DFT results

H6MgNa2Pd [#123] was studied in r²SCAN, where its magnitude of the Mg quadrupole coupling constant equals 7.97 MHz and its max. NQR freq. (Mg) equals 2.39 MHz.
K2MnS4Ti [#70] was studied in r2SCAN+rVV10, where its magnitude of the Mn quadrupole coupling constant equals 31.6 MHz, its max. NQR freq. (Mn) equals 9.16 MHz, its electric field gradient Vzz at Ti equals -2.43 ×10²¹ V/m², its EFG asymmetry (Ti) equals 0.45, its magnitude of the Ti quadrupole coupling constant equals 14.5 MHz and its max. NQR freq. (Ti) equals 3.05 MHz.
BaInNi2Sn [#129] was studied in r²SCAN, where its magnitude of the In quadrupole coupling constant equals 29.2 MHz, its max. NQR freq. (In) equals 4.87 MHz, its electric field gradient Vzz at Sn equals 0.88 ×10²¹ V/m² and its EFG asymmetry (Sn) equals 0.00.
BaAlB4O8(OH)·H2O [#15] was studied in r²SCAN, where its magnitude of the Al quadrupole coupling constant equals 2.46 MHz and its max. NQR freq. (Al) equals 0.720 MHz.
Au4Mg2PdZn [#123] was studied in r²SCAN, where its magnitude of the Zn quadrupole coupling constant equals 0.648 MHz and its max. NQR freq. (Zn) equals 0.194 MHz.
Within r²SCAN, Ba2CoZn4 [#139] is found to have a magnitude of the Co quadrupole coupling constant of 65.1 MHz and a max. NQR freq. (Co) of 13.9 MHz.
Within r²SCAN, EuGeO6Sb [#149] is found to have a magnitude of the Sb quadrupole coupling constant of 57.9 MHz, a max. NQR freq. (Sb) of 17.4 MHz, an electric field gradient Vzz at O of -8.60 ×10²¹ V/m², an EFG asymmetry (O) of 0.62, a magnitude of the O quadrupole coupling constant of 5.32 MHz and a max. NQR freq. (O) of 1.50 MHz.
BaIrLa [#166] was studied in r2SCAN+rVV10, where its magnitude of the La quadrupole coupling constant equals 22.5 MHz and its max. NQR freq. (La) equals 4.83 MHz.
BKSe4 [#15] was studied in r2SCAN+rVV10, where its magnitude of the B quadrupole coupling constant equals 0.281 MHz and its max. NQR freq. (B) equals 0.142 MHz.
C2H2BF3IN [#14] was studied in r2SCAN+rVV10, where its magnitude of the N quadrupole coupling constant equals 1.20 MHz, its max. NQR freq. (N) equals 0.928 MHz, its electric field gradient Vzz at I equals 141 ×10²¹ V/m², its EFG asymmetry (I) equals 0.06, its magnitude of the I quadrupole coupling constant equals 2338 MHz and its max. NQR freq. (I) equals 701 MHz.
Within r²SCAN, Sc4GaSbN [Cmcm] is found to have a magnitude of the Sb quadrupole coupling constant of 68.1 MHz, a max. NQR freq. (Sb) of 20.2 MHz, an electric field gradient Vzz at N of 2.48 ×10²¹ V/m², an EFG asymmetry (N) of 0.01, a magnitude of the N quadrupole coupling constant of 1.23 MHz and a max. NQR freq. (N) of 0.924 MHz.
Mg30MnNbO32 [#123] was studied in r2SCAN+U, where its magnitude of the Nb quadrupole coupling constant equals 2.93 MHz and its max. NQR freq. (Nb) equals 0.488 MHz.
Within r²SCAN, Ga2InSc [#123] is found to have a magnitude of the In quadrupole coupling constant of 184 MHz, a max. NQR freq. (In) of 30.6 MHz, an electric field gradient Vzz at Ga of 6.74 ×10²¹ V/m², an EFG asymmetry (Ga) of 0.28, a magnitude of the Ga quadrupole coupling constant of 27.9 MHz and a max. NQR freq. (Ga) of 14.1 MHz.
Within r²SCAN, MgO4Ru [#14] is found to have a magnitude of the Ru quadrupole coupling constant of 147 MHz and a max. NQR freq. (Ru) of 39.8 MHz.
Within r²SCAN, GaLaSn [#156] is found to have a magnitude of the Ga quadrupole coupling constant of 0.245 MHz, a max. NQR freq. (Ga) of 0.122 MHz, an electric field gradient Vzz at Sn of -6.38 ×10²¹ V/m² and an EFG asymmetry (Sn) of 0.00.
GeMnTa [#189] was studied in r²SCAN, where its magnitude of the Mn quadrupole coupling constant equals 3.10 MHz and its max. NQR freq. (Mn) equals 0.901 MHz.
Within r2SCAN+rVV10, BSeTa [#166] is found to have a magnitude of the B quadrupole coupling constant of 0.456 MHz, a max. NQR freq. (B) of 0.228 MHz, an electric field gradient Vzz at Se of -4.39 ×10²¹ V/m² and an EFG asymmetry (Se) of 0.00.
Be2NiO10Si2Yb2 [#14] was studied in r2SCAN+U, where its magnitude of the Ni quadrupole coupling constant equals 30.1 MHz, its max. NQR freq. (Ni) equals 15.4 MHz, its electric field gradient Vzz at Si equals -2.37 ×10²¹ V/m² and its EFG asymmetry (Si) equals 0.45.
Within r²SCAN, InMg2N4Ta [#121] is found to have a magnitude of the In quadrupole coupling constant of 92.4 MHz, a max. NQR freq. (In) of 15.4 MHz, an electric field gradient Vzz at Ta of 2.57 ×10²¹ V/m², an EFG asymmetry (Ta) of 0.00, a magnitude of the Ta quadrupole coupling constant of 197 MHz and a max. NQR freq. (Ta) of 42.3 MHz.
Within r²SCAN, B2Ca2O5 [#2] is found to have a magnitude of the B quadrupole coupling constant of 2.43 MHz and a max. NQR freq. (B) of 1.34 MHz.
Within r²SCAN, LaMnS3 [#62] is found to have a magnitude of the Mn quadrupole coupling constant of 5.52 MHz and a max. NQR freq. (Mn) of 1.52 MHz.
IrMg2Zn [#59] was studied in r²SCAN, where its magnitude of the Zn quadrupole coupling constant equals 13.8 MHz and its max. NQR freq. (Zn) equals 4.10 MHz.
Within r2SCAN+rVV10, AsNa3Sb2Sr2Yb [#38] is found to have a magnitude of the Sb quadrupole coupling constant of 15.3 MHz, a max. NQR freq. (Sb) of 4.13 MHz, an electric field gradient Vzz at As of -3.32 ×10²¹ V/m², an EFG asymmetry (As) of 0.63, a magnitude of the As quadrupole coupling constant of 25.0 MHz and a max. NQR freq. (As) of 13.3 MHz.
Within r²SCAN, Al2CuGa [#123] is found to have a magnitude of the Al quadrupole coupling constant of 1.97 MHz and a max. NQR freq. (Al) of 0.590 MHz.